{"formula": "monoclinic La2Ni2Se5", "sg": "C2, #5", "xc": "r2SCAN+rVV10", "total spin moment [μB/formula unit]": 0.00}